Calculated properties

r2SCAN run on PdRhSn in No. 62 finished: hyperbolic bandwidth = 0.00 eV, C*ab = 7, CIELAB L* = 78, a* (+ red, − green) = -2, b* value = 6, lowest plasma energy ħω_p over all polarisations = 3.73 eV
r2SCAN run on GeSc2Se in No. 59 finished: EFG tensor eigenvalue Vzz for Ge = -1.87 ×10²¹ V/m², ηQ(Ge) = 0.69, magnitude of e²qQ/h at the Ge site = 8.88 MHz, highest nuclear quadrupole resonance frequency of germanium = 1.42 MHz, EFG tensor eigenvalue Vzz for Se = -0.93 ×10²¹ V/m², ηQ(Se) = 0.25